{"formula": "tetragonal CoRhCaP2", "sg": "I-4m2, no. 119", "case": "shear strain of +4.5% between the [110] and [001] directions", "xc": "r2SCAN+rVV10", "N(E) within ~0.2 eV of EF [states/eV per atom]": 0.448, "DOS spin polarization near EF [%]": 25.23, "maximum spin magnetic moment on a single atom [μB]": 1.082, "energy difference ΔE with respect to the unstrained lattice [meV atom⁻¹]": 8.485, "shear stress τ [GPa]": 4.089}
{"formula": "monoclinic TlBS3", "sg": "Cc, no. 9", "xc": "r2SCAN shifted to the HSE06 gap", "theoretical absorption onset relative to the band gap [eV]": 0.47, "direct optical absorption onset E_onset at 10 μm⁻¹ [eV]": 3.28, "absorption coefficient at 589 nm from direct transitions [per μm]": 0.00, "ideal PCE at 0.5 μm absorber thickness (direct transitions only) [%]": 3.5}
{"formula": "Ga2AsSb (001)–RhO2 interface", "xc": "r²SCAN", "interface energy [J m⁻²]": -2.77}
{"formula": "monoclinic GaCu", "sg": "C2/m, no. 12", "xc": "r²SCAN", "imaginary part of the interband dielectric function at 3 eV": 14, "imaginary part of the interband dielectric function at 5 eV": 6.5}
{"formula": "orthorhombic GaZrHf2N", "sg": "Cmcm, no. 63", "xc": "r²SCAN", "number of 4p electrons per gallium atom in filled states": 2.5, "normalized first moment of the occupied Ga 4p projected density of states about EF [eV]": -2.38, "number of 2p electrons per nitrogen atom in filled states": 4.0, "normalized first moment of the occupied N 2p projected density of states about EF [eV]": -5.22}
{"formula": "natrochalcite-type Cu2RbH3Se2O10", "xc": "r²SCAN", "magnetization M [μB per atom]": 0.00}
{"formula": "orthorhombic BaO2", "sg": "Cmcm, no. 63", "xc": "GGA-PBEsol", "Debye temperature ΘD from the average sound velocity [K]": 206.9}
{"formula": "Sn (100)/Ta (110), fit 2", "xc": "r2SCAN+rVV10", "W_sep [J m⁻²]": 2.95, "shortest nearest-neighbor distance across the interface [Å]": 2.82, "contact potential difference [eV]": -0.792}
{"formula": "rutile-type ZrO2", "sg": "P4_2/mnm, no. 136", "xc": "DD-r2SCANH with spin-orbit coupling", "theoretical electronic band gap [eV]": 6.05, "observed": "ZrO2 (phase not stated): band gap = 5.8 eV (gate oxide)"}
{"formula": "tetragonal PaMn2AcO8", "sg": "I-4, no. 82", "xc": "r2SCAN+U", "number of 6d electrons per protactinium atom in filled states": 1.5, "barycentre of the filled part of the Pa 6d band referenced to the valence band edge Ev [eV]": -3.69, "number of 5f electrons per protactinium atom in filled states": 1.4, "barycentre of the filled part of the Pa 5f band referenced to the valence band edge Ev [eV]": -2.18, "number of 2p electrons per oxygen atom in filled states": 4.7, "barycentre of the filled part of the O 2p band referenced to the valence band edge Ev [eV]": -2.81}
{"formula": "rhombohedral Ag6TeO6", "sg": "R-3, no. 148", "case": "hole-type charge carriers", "xc": "HSE06+SOC", "Seebeck coefficient (1e+18 cm⁻³ doping, 600 K) [μV K⁻¹]": 772, "Seebeck coefficient (1e+19 cm⁻³ doping, 600 K) [μV K⁻¹]": 574, "Seebeck coefficient (1e+20 cm⁻³ doping, 600 K) [μV K⁻¹]": 376, "Seebeck coefficient (1e+21 cm⁻³ doping, 600 K) [μV K⁻¹]": 177}
{"formula": "monoclinic Ga2Ge2O7", "sg": "P2_1/c, no. 14", "case": "(0 1 0) surface plane, 4.9 Å thick film", "xc": "LDA", "surface IP [eV]": 7.84}
{"formula": "orthorhombic AlInN2", "sg": "Pmc2_1, no. 26", "xc": "r²SCAN", "vibrational free energy at 50 K [meV atom⁻¹]": 79, "vibrational free energy at 100 K [meV atom⁻¹]": 78, "vibrational free energy at 200 K [meV atom⁻¹]": 71, "vibrational free energy at 298 K [meV atom⁻¹]": 58, "vibrational free energy at 600 K [meV atom⁻¹]": -16, "vibrational free energy at 1000 K [meV atom⁻¹]": -167}
{"formula": "rhombohedral MoGd6O12", "sg": "R-3, no. 148", "case": "(11-20) surface plane, Gd-terminated, with O beneath", "xc": "r²SCAN", "isotropic part of the surface stress tensor (positive for tension) [N/m]": 0.8}
{"formula": "cubic BiRhSe", "sg": "P2_13, no. 198", "case": "3 GPa", "xc": "HSE", "theoretical electronic band gap [eV]": 0.73}
{"formula": "monoclinic Sc2GeSi", "sg": "P2_1/m, no. 11", "xc": "r²SCAN", "Ge–Si nearest-neighbor distance [Å]": 2.51, "Sc–Si nearest-neighbor distance [Å]": 2.76, "Sc–Ge nearest-neighbor distance [Å]": 2.77}
{"formula": "Li2CaSiO4", "sg": "I-42m", "xc": "r²SCAN", "stiffness matrix element C11 [GPa]": 234, "stiffness matrix element C12 [GPa]": 50.3, "stiffness matrix element C13 [GPa]": 74.9, "stiffness matrix element C33 [GPa]": 109, "stiffness matrix element C44 [GPa]": 71.9, "stiffness matrix element C66 [GPa]": 56.0}
{"formula": "tetragonal SnZn3Pd4La2", "sg": "P-4m2, no. 115", "xc": "r²SCAN", "hyperbolic bandwidth [eV]": 0.00, "mean interband ε″ (800–2500 nm)": 40}
{"formula": "tetragonal Pt2Li3Si", "sg": "I4_1/amd, no. 141", "xc": "r²SCAN", "imaginary part of the interband dielectric function at 0.5 eV": 72, "imaginary part of the interband dielectric function at 0.75 eV": 53, "imaginary part of the interband dielectric function at 1 eV": 37, "imaginary part of the interband dielectric function at 1.25 eV": 30, "imaginary part of the interband dielectric function at 1.5 eV": 25, "imaginary part of the interband dielectric function at 2 eV": 15}
{"formula": "tetragonal BeC2", "sg": "P4_2/mnm, no. 136", "xc": "r2SCAN+rVV10", "density [g/cm3]": 1.902, "mean distance to the closest neighbouring atom [Å]": 1.414, "unit cell dimension a [Å]": 3.354, "length of lattice vector c [Å]": 5.129, "⟨dNN⟩ (Be site, 2-fold coordination) [Å]": 1.748}
{"formula": "tetragonal RhZr3", "sg": "P4/mmm, no. 123", "xc": "r²SCAN", "Zr–Rh nearest-neighbor distance [Å]": 2.84, "Zr–Zr nearest-neighbor distance [Å]": 3.13}
{"formula": "tetragonal Sc2Sr2O5", "sg": "P4/mmm, no. 123", "case": "free carriers (electrons)", "xc": "r2SCAN+SOC", "Seebeck coefficient (1e+18 cm⁻³ doping, 600 K) [μV K⁻¹]": -551, "Seebeck coefficient (1e+19 cm⁻³ doping, 600 K) [μV K⁻¹]": -354, "Seebeck coefficient (1e+20 cm⁻³ doping, 600 K) [μV K⁻¹]": -169, "Seebeck coefficient (1e+21 cm⁻³ doping, 600 K) [μV K⁻¹]": -47}
{"formula": "Ni3Se2 (10-11)/PdSe2 (001)", "xc": "r2SCAN+rVV10", "remark": "this method failed a lab check: work of separation", "W_sep [J m⁻²]": 0.92}
{"formula": "La2FeCo3", "sg": "Cm", "xc": "r²SCAN", "intraband plasma frequency [eV]": 1.98, "root-mean-square Fermi velocity [×10⁵ m/s]": 2.11, "product of electrical resistivity ρ and carrier mean free path λ [×10⁻¹⁶ Ω m²]": 28.1, "minimum unscreened plasma frequency [eV]": 1.32, "max. plasma freq. [eV]": 2.34, "ρλ product along the best axis [×10⁻¹⁶ Ω m²]": 20.7}